fluorite-type lutetium dihydride (No. 225) (at 4 GPa) was studied in PBEsol, where its λ<sub>ep</sub> equals 0.263 and its mean free path of electrons at 300 K equals 12.30 nm.